DFT results

[r2SCAN] Ag1 Mg4 Zr1 [#123]: hyperbolic bandwidth = 0.00 eV, average imaginary part of the interband relative permittivity (800–2500 nm) = 40
[r2SCAN] Ga2 Mg8 Zn1 [#12]: hyperbolic bandwidth = 0.00 eV, average imaginary part of the interband relative permittivity (800–2500 nm) = 53
[r2SCAN] Au1 La1 Zn4 [#63]: hyperbolic bandwidth = 0.00 eV, average imaginary part of the interband relative permittivity (800–2500 nm) = 57
[r2SCAN] C4 Ni1 Sc3 [#71]: hyperbolic bandwidth = 0.23 eV, average imaginary part of the interband relative permittivity (800–2500 nm) = 25
[r2SCAN] Ag4 Ca1 Si2 [#65]: hyperbolic bandwidth = 0.00 eV, average imaginary part of the interband relative permittivity (800–2500 nm) = 19
[r2SCAN] Cd3 La4 Li1 [#139]: hyperbolic bandwidth = 0.00 eV, average imaginary part of the interband relative permittivity (800–2500 nm) = 31
[r2SCAN] In1 Mg7 [#139]: hyperbolic bandwidth = 0.00 eV, average imaginary part of the interband relative permittivity (800–2500 nm) = 67
[r2SCAN] Cu3 In1 Sr4 [#25]: hyperbolic bandwidth = 0.00 eV, average imaginary part of the interband relative permittivity (800–2500 nm) = 32
[r2SCAN] Ag1 Ga5 Sn1 [#123]: hyperbolic bandwidth = 0.00 eV, average imaginary part of the interband relative permittivity (800–2500 nm) = 72
[r2SCAN] B2 Co3 Tm1 [#191]: hyperbolic bandwidth = 0.00 eV, average imaginary part of the interband relative permittivity (800–2500 nm) = 34
[r2SCAN] Y3 Zn8 [#71]: hyperbolic bandwidth = 0.00 eV, average imaginary part of the interband relative permittivity (800–2500 nm) = 29
[r2SCAN] Au1 Mg1 Mn2 N1 [#123]: hyperbolic bandwidth = 0.00 eV, average imaginary part of the interband relative permittivity (800–2500 nm) = 19
[r2SCAN] Ag1 Y2 Zn5 [#63]: hyperbolic bandwidth = 0.00 eV, average imaginary part of the interband relative permittivity (800–2500 nm) = 55
[r2SCAN] Ag1 La2 Ni1 [#123]: hyperbolic bandwidth = 0.00 eV, average imaginary part of the interband relative permittivity (800–2500 nm) = 18
[r2SCAN] Au2 Cd2 Cu1 In1 Y3 [#38]: hyperbolic bandwidth = 0.00 eV, average imaginary part of the interband relative permittivity (800–2500 nm) = 30
[r2SCAN] PtInGe [P4/nmm]: hyperbolic bandwidth = 0.00 eV, average imaginary part of the interband relative permittivity (800–2500 nm) = 46
[r2SCAN] Cu1 In8 [#139]: hyperbolic bandwidth = 0.00 eV, average imaginary part of the interband relative permittivity (800–2500 nm) = 76
[r2SCAN] Au2 Sc3 Zn7 [#166]: hyperbolic bandwidth = 0.00 eV, average imaginary part of the interband relative permittivity (800–2500 nm) = 41
[r2SCAN] Ge4 Mg1 Pd3 Y2 [#115]: hyperbolic bandwidth = 0.00 eV, average imaginary part of the interband relative permittivity (800–2500 nm) = 32
[r2SCAN] YCo3Ni2 [P6/mmm]: hyperbolic bandwidth = 0.00 eV, average imaginary part of the interband relative permittivity (800–2500 nm) = 49
[r2SCAN] Ag2 Cu1 Mg4 [#166]: hyperbolic bandwidth = 0.00 eV, average imaginary part of the interband relative permittivity (800–2500 nm) = 46
[r2SCAN+rVV10] Sr2Pd [C2/m]: hyperbolic bandwidth = 0.00 eV, average imaginary part of the interband relative permittivity (800–2500 nm) = 28
[r2SCAN] Mo3 V1 W2 [#65]: hyperbolic bandwidth = 0.00 eV, average imaginary part of the interband relative permittivity (800–2500 nm) = 32
[r2SCAN] In3 Mg2 Sn2 [#2]: hyperbolic bandwidth = 0.00 eV, average imaginary part of the interband relative permittivity (800–2500 nm) = 91
[r2SCAN] Ag1 In5 Rh4 [#123]: hyperbolic bandwidth = 0.00 eV, average imaginary part of the interband relative permittivity (800–2500 nm) = 30
[r2SCAN] Ba2AlTe3O12 [R-3m]: hyperbolic bandwidth = 0.00 eV, average imaginary part of the interband relative permittivity (800–2500 nm) = 0.73
[r2SCAN] Nb2 Ni1 Rh1 [#123]: hyperbolic bandwidth = 0.00 eV, average imaginary part of the interband relative permittivity (800–2500 nm) = 43
[r2SCAN] Ag1 Ga3 Pt4 Y2 [#115]: hyperbolic bandwidth = 0.00 eV, average imaginary part of the interband relative permittivity (800–2500 nm) = 41
[r2SCAN] La2Mg4PtAu [Amm2]: hyperbolic bandwidth = 0.00 eV, average imaginary part of the interband relative permittivity (800–2500 nm) = 34
[r2SCAN] La3Au2Zn4 [C2/m]: hyperbolic bandwidth = 0.00 eV, average imaginary part of the interband relative permittivity (800–2500 nm) = 43
[r2SCAN] CaZn5 [Pnma]: hyperbolic bandwidth = 0.00 eV, average imaginary part of the interband relative permittivity (800–2500 nm) = 42
[r2SCAN] Ca2 Ir1 Sr1 [#63]: hyperbolic bandwidth = 0.00 eV, average imaginary part of the interband relative permittivity (800–2500 nm) = 22